With WC, we obtain for Pd8Sn3 (C2/m) (uniaxial strain ∥ [100]: +3%) (remark: doubtful: the average over energy may be far from the value at the Fermi level itself, and can even change the other way) a DOS within ~0.4 eV of E_F of 0.459 states/eV per atom.
With HISS, we obtain for a neutral Ni-on-Nb antisite in Nb6NiAu (Pm-3) (32-atom cell) a DOS within ~0.4 eV of E_F of 0.795 states/eV per atom.
Calculations on the point defect V(Cu)^0 (next to 4 Ag and 8 Cu) in Ag2Cu3 (P42/m) (30-atom simulation cell) with r2SCAN+D3(BJ) yield a DOS within ~0.4 eV of E_F of 0.276 states/eV per atom.
With v2-sregTM, we obtain for C54 titanium disilicide a DOS within ~0.4 eV of E_F of 0.356 states/eV per atom.
Calculations on Hf4CN2 (P1) with optPBE-vdW yield a DOS within ~0.4 eV of E_F of 0.292 states/eV per atom.
With optB86b-vdW, we obtain for MgLaRhSi2 (I-4m2) a DOS within ~0.4 eV of E_F of 0.499 states/eV per atom.
With HISS, we obtain for the point defect Ag(Zr) (6-fold site) in hexagonal zirconium monoxide (1 out of 18) a DOS within ~0.4 eV of E_F of 0.192 states/eV per atom.
Calculations on I substituting for Te in La3Te4 (I-43d) (1 in 16) with r2SCAN meta-GGA yield a DOS within ~0.4 eV of E_F of 0.789 states/eV per atom.
With BEEF-vdW, we obtain for Ti2Mn2IrCoGe2 (P-4m2) a DOS within ~0.4 eV of E_F of 0.365 states/eV per atom.
Calculations on WCu3Al2 (P63/mmc) with WC yield a DOS within ~0.4 eV of E_F of 0.462 states/eV per atom.
Calculations on ZrNb3N4 (Pm-3m) with DFT (PBEsol) yield a DOS within ~0.4 eV of E_F of 0.452 states/eV per atom.
Calculations on C26H12Br4GaS14 (P21/m) ((001) in-plane biaxial strain of +1.6%) with r2SCAN meta-GGA yield a DOS within ~0.4 eV of E_F of 0.059 states/eV per atom.
With AM05, we obtain for Zr5Ge3 (P63/mcm) a DOS within ~0.4 eV of E_F of 0.555 states/eV per atom.
With DFT-LDA, we obtain for Pt3Pb7 (Im-3m) a DOS within ~0.4 eV of E_F of 0.500 states/eV per atom.
Calculations on Al substituting for Ga in Au2Ga2Sn (P63/mmc) (1 in 12) with TM yield a DOS within ~0.4 eV of E_F of 0.313 states/eV per atom.
Calculations on Y6InAgZn4 (I4/mmm) with r2SCAN-L yield a DOS within ~0.4 eV of E_F of 0.804 states/eV per atom.